Simulation summary

| crystal | space group | functional | constant-volume heat capacity (Cv, 50 K) [J/(mol K)] | constant-volume heat capacity (Cv, 100 K) [J/(mol K)] | constant-volume heat capacity (Cv, 200 K) [J/(mol K)] | constant-volume heat capacity (Cv, 298 K) [J/(mol K)] | constant-volume heat capacity (Cv, 600 K) [J/(mol K)] | constant-volume heat capacity (Cv, 1000 K) [J/(mol K)] | experiment |
|---|---|---|---|---|---|---|---|---|---|
| CuCrZrS4 | Cm, No. 8 | DFT (r2SCAN) | 36.4 | 87.5 | 140.0 | 157.5 | 170.1 | 172.9 | - |
| C54 TiSi2 | Fddd, No. 70 | DFT (r2SCAN) | 4.2 | 24.9 | 53.4 | 63.9 | 72.0 | 73.8 | heat capacity = 65.49 J/(mol K) (298 K) |